Simulation summary

Q: What does r2SCAN+D4 give for C3Cl4S2 [Cmcm, #63]?
A: The unit cell volume (Z = 4) is 811.8 Å³.

Task: estimate the DFT (r2SCAN) result for CuLaPt2 [R-3m, #166].
Answer: unit cell volume (hexagonal axes, Z = 3) 242.6 Å³

Task: estimate the hybrid DFT (HSE06) result for BW2 [I4/mcm, #140].
Answer: unit cell volume 146.3 Å³ and number of formula units Z 4

Task: estimate the DFT-PBEsol result for Pb3S5Zn2 [R-3m, #166].
Answer: unit cell volume (hexagonal axes, 30 atoms) 641.1 Å³

Task: estimate the DFT (r2SCAN) result for Bi6LiNd [Fm-3m, #225].
Answer: unit cell volume 957.8 Å³, number of atoms in the cell 32 and volume per atom 29.93 Å³

Q: What does PET-OMat-S (machine-learned potential) give for GeS4Sc5 [I4/m, #87]?
A: The unit cell volume (20 atoms) is 370.1 Å³ and the volume per atom is 18.50 Å³.

Q: What does MACE-MPA-0 (machine-learned potential) give for AlAs5B4 [Imm2, #44]?
A: The unit cell volume is 307.3 Å³ and the number of formula units Z is 2.

Task: estimate the r2SCAN+U+rVV10 result for CoF2·2H2O [Imm2, #44].
Answer: unit cell volume 139.5 Å³, number of formula units Z 2 and volume per atom 7.750 Å³

Task: estimate the DFT (r2SCAN) result for IrPd12Pt3Sb16 [P-3m1, #164].
Answer: unit cell volume 659.8 Å³ and number of atoms in the cell 32

Task: estimate the DFT-PBE result for GePt2Si [P4/mmm, #123].
Answer: unit cell volume 63.41 Å³ and number of atoms in the cell 4

Q: What does DFT-PBE give for AlLi5Zn2 [R-3m, #166]?
A: The unit cell volume (hexagonal axes) is 752.2 Å³ and the number of formula units Z is 6.

Q: What does DFT (r2SCAN) give for Mg7Ni5Y [Imm2, #44]?
A: The unit cell volume is 428.2 Å³ and the number of atoms in the cell is 26.

Task: estimate the SevenNet-0 (machine-learned potential) result for Cu6Se [R-3m] (remark: doubtful: it relaxed to a cell whose proportions differ from the given one's by over 8%).
Answer: unit cell volume (hexagonal axes) 268.5 Å³ and number of formula units Z 3

Q: What does DFT-PBEsol give for K5AuO2Te [P4/mmm]?
A: The unit cell volume is 262.0 Å³, the number of formula units Z is 1 and the volume per atom is 29.11 Å³.

Task: estimate the DFT-PBEsol result for Al3As3InP [Pmm2, #25].
Answer: unit cell volume 189.8 Å³ and number of formula units Z 1

Q: What does PET-MAD-S 1.6 (machine-learned potential) give for HgS2Zn [P3m1, #156]?
A: The unit cell volume is 90.64 Å³, the number of atoms in the cell is 4 and the volume per atom is 22.66 Å³.

Task: estimate the SevenNet-l3i5 (machine-learned potential) result for BaNb2O8Zr [P-3m1, #164].
Answer: unit cell volume 228.1 Å³ and number of formula units Z 1

Q: What does DFT (r2SCAN) give for Hf5BN4 [I4/m]?
A: The unit cell volume is 240.8 Å³ and the number of formula units Z is 2.

Task: estimate the HSEsol result for C4MoV3 [P4/mmm, #123].
Answer: unit cell volume 71.49 Å³ and number of formula units Z 1

Q: What does DFT-PBEsol give for CuTaTe3 [Amm2]?
A: The unit cell volume is 242.3 Å³ and the number of formula units Z is 2.

Task: estimate the r2SCAN+rVV10 result for OsVTe3 [P21/m].
Answer: unit cell volume (Z = 2) 255.9 Å³

Task: estimate the r2SCAN+U+rVV10 result for CoBr2·4H2O [P21/c, #14].
Answer: unit cell volume 337.8 Å³ and number of formula units Z 2

Q: What does DFT (r2SCAN) give for half-Heusler AuScSn [F-43m, #216]?
A: The unit cell volume (Z = 4) is 270.1 Å³.

Q: What does r2SCAN+rVV10 give for SeSn2Te [Cm, #8]?
A: The unit cell volume is 239.7 Å³, the number of formula units Z is 2 and the volume per atom is 29.96 Å³.

Q: What does DFT (r2SCAN) give for AlCu5O4 [R3m, #160]?
A: The unit cell volume (hexagonal axes) is 1360 Å³ and the number of formula units Z is 12.

Task: estimate the DFT (r2SCAN) result for AgGa9In2 [P4/mmm, #123].
Answer: unit cell volume 236.3 Å³, number of atoms in the cell 12 and volume per atom 19.69 Å³

Task: estimate the DFT (r2SCAN) result for Hg2PdPt [I4/mmm, #139].
Answer: unit cell volume 140.5 Å³ and number of formula units Z 2

Task: estimate the r2SCAN+U result for MnNi2O6Os [R3, #146].
Answer: unit cell volume (hexagonal axes) 304.5 Å³ and number of atoms in the cell 30

Task: estimate the DFT (r2SCAN) result for CaIr6Si4 [P-6m2, #187].
Answer: unit cell volume (11 atoms) 161.3 Å³

Q: What does DFT-PBEsol give for Na3As-type AsK3 [P63/mmc, #194]?
A: The unit cell volume is 292.4 Å³, the number of formula units Z is 2 and the volume per atom is 36.55 Å³.

Q: What does DFT (r2SCAN) give for Ag2BGaSe4 [I-4, #82]?
A: The unit cell volume is 351.5 Å³ and the number of formula units Z is 2.

Q: What does SevenNet-l3i5+D3(BJ) (machine-learned potential) give for BiInSb2S6 [R3m]?
A: The unit cell volume (hexagonal axes, 30 atoms) is 699.3 Å³ and the volume per atom is 23.31 Å³.